Computed values

- Be₁₆Zn₄Se₁₉ in I-4: r2SCAN+rVV10 unit cell volume (Z = 2) 1372 Å³, volume per atom 17.59 Å³
- α-cristobalite silicon dioxide in P4₃2₁2: BKS (force field) unit cell volume 158.2 Å³, number of atoms in the cell 12
- In₂AuLa₃ in P4/mmm: HSE12 unit cell volume (6 atoms) 177.7 Å³
- NaCuHgSnS4 in I-4: r2SCAN+SOC unit cell volume (Z = 2) 380.3 Å³
- Ti3Ge in P-62m: DFT (r2SCAN) unit cell volume (8 atoms) 134.6 Å³, volume per atom 16.83 Å³
- Mg₂₄Lu₅ in I-43m: DFT (r2SCAN) unit cell volume 1373 Å³, number of atoms in the cell 58, volume per atom 23.68 Å³
- ordered Mg₀.₅Cd₀.₅S in P-4m2: AM05 unit cell volume (4 atoms) 97.14 Å³
- WPt in P4/nmm: DFT (PBEsol) unit cell volume (Z = 2) 61.22 Å³, volume per atom 15.31 Å³
- B7P4Sb3 in R3m: optB88-vdW unit cell volume (hexagonal axes, 42 atoms) 628.6 Å³
- Zn2SeTe in R3m: HISS unit cell volume (hexagonal axes, 24 atoms) 613.1 Å³
- Al₂Pt₂Sr in I4/mmm: DFT (r2SCAN) unit cell volume 198.3 Å³, number of atoms in the cell 10
- ordered In₀.₅Ga₀.₅O in R3m: rev-vdW-DF2 unit cell volume (hexagonal axes) 195.3 Å³, number of atoms in the cell 12
- Rb₆Te₅Se in P31m: vdW-DF2 unit cell volume 592.5 Å³, number of formula units Z 1
- ordered Rb₀.₅K₁.₅Se in P6/mmm: PET-OMAD-S (machine-learned potential) unit cell volume 236.0 Å³, number of atoms in the cell 6
- Mg2GeSe4 in Pnma: revPBE+D3 unit cell volume 642.9 Å³, number of atoms in the cell 28
- Zn4SSeTe2 in P3m1: SevenNet-l3i5 (machine-learned potential) unit cell volume 206.6 Å³, number of formula units Z 1
- ordered PbSi₁.₅Ge₂.₅ in I-4m2: DFT (r2SCAN) unit cell volume (20 atoms) 499.7 Å³
- NbNaS₂ in P-6m2: DFT (r2SCAN) unit cell volume (Z = 1) 71.99 Å³
- LiBaCl3 in R-3c: PBE0 unit cell volume (hexagonal axes, 30 atoms) 720.0 Å³
- PbSeO3 in P21/c: DFT (PBE) unit cell volume 357.4 Å³, number of formula units Z 4, volume per atom 17.87 Å³
- Cu₄AgLa in F-43m: PET-OMat-S (machine-learned potential) unit cell volume (24 atoms) 390.1 Å³
- CoPSe (cobalt phosphoselenide) in P2₁3: r2SCAN+rVV10 unit cell volume 172.4 Å³, number of formula units Z 4, volume per atom 14.37 Å³
- SnK₂Br₄ in C2/m: DFT (PBEsol) unit cell volume 480.0 Å³, number of formula units Z 2
- Ca₂NCl (calcium nitride chloride) in P-3m1: DFT (PBE) unit cell volume 78.01 Å³, number of atoms in the cell 4